Simulation summary

PBE+U run on EuEr2O4 (space group Pnma) finished: volume of the unit cell (Z = 4) = 406.8 Å³
DFT (r2SCAN) run on Bi3GaO6 (space group Cmc21) finished: volume of the unit cell (40 atoms) = 615.2 Å³
PET-OMAD-S (machine-learned potential) run on rock-salt YN (space group Fm-3m) finished: volume of the unit cell = 114.4 Å³, number of atoms in the cell = 8
DFT (r2SCAN) run on RuSi2 (space group Fm-3m) finished: volume of the unit cell = 178.8 Å³, number of atoms in the cell = 12, volume per atom = 14.90 Å³
r2SCAN+D3(BJ)-ATM run on TiTaPtAl3 (space group Amm2) finished: volume of the unit cell (Z = 2) = 185.2 Å³
r2SCAN+rVV10 run on LiBaMnBi3 (space group P4/nmm) finished: volume of the unit cell = 355.7 Å³, number of atoms in the cell = 12
PBE+U run on SrFeInF7 (space group C2/c) finished: volume of the unit cell = 562.8 Å³, number of formula units Z = 4, volume per atom = 14.07 Å³
SevenNet-0 (machine-learned potential) run on TlHF2 (space group R-3m) finished: volume of the unit cell (hexagonal axes, 12 atoms) = 239.6 Å³
r2SCAN+U run on V3O5F (space group P21) finished: volume of the unit cell = 184.0 Å³, number of atoms in the cell = 18, volume per atom = 10.22 Å³
r2SCAN+rVV10 run on AcSBr (space group R-3m) finished: volume of the unit cell (hexagonal axes) = 568.3 Å³, number of formula units Z = 6
r2SCAN+rVV10 run on Cr2Se2BrCl (space group Pmm2) finished: volume of the unit cell = 134.9 Å³, number of formula units Z = 1
WC run on SiGe (space group I-4m2) finished: volume of the unit cell = 68.53 Å³, number of formula units Z = 2
DFT-PBEsol run on HfTa2W3C6 (space group P4/mmm) finished: volume of the unit cell = 128.7 Å³, number of atoms in the cell = 12, volume per atom = 10.73 Å³
r2SCAN+rVV10 run on C6H6N2O2S (space group P-1) finished: volume of the unit cell (34 atoms) = 341.6 Å³, volume per atom = 10.05 Å³
r2SCAN+SOC run on Y3GaN (space group Pm-3m) finished: volume of the unit cell = 106.2 Å³, number of formula units Z = 1, volume per atom = 21.25 Å³
hybrid DFT (HSE06) run on Hg8S6TeSe (space group Cm) finished: volume of the unit cell = 877.3 Å³, number of atoms in the cell = 32
DFT-PBE run on InGaO3 (space group Cm) finished: volume of the unit cell = 253.5 Å³, number of atoms in the cell = 20
PET-OMAD-S (machine-learned potential) run on Mg4Rh5Ge (space group P4/mmm) finished: volume of the unit cell = 143.8 Å³, number of atoms in the cell = 10, volume per atom = 14.38 Å³
hybrid DFT (HSE06) run on Mg3Pt2PdGa3 (space group P-62m) finished: volume of the unit cell (9 atoms) = 152.3 Å³
MACE-MPA-0+D3(BJ) (machine-learned potential) run on MgAl2O4 spinel (space group Fd-3m) finished: volume of the unit cell = 532.2 Å³, number of formula units Z = 8
DFT (r2SCAN) run on Gd2CF2 (space group P-3m1) finished: volume of the unit cell (5 atoms) = 77.25 Å³
optB88-vdW run on alpha-MoO3 (space group Pnma) finished: volume of the unit cell (16 atoms) = 205.4 Å³
SevenNet-l3i5 (machine-learned potential) run on CsZnCd3PAs2 (space group Fmmm) finished: volume of the unit cell (64 atoms) = 1726 Å³
DFT (r2SCAN) run on B1 InN finished: volume of the unit cell = 100.9 Å³, number of atoms in the cell = 8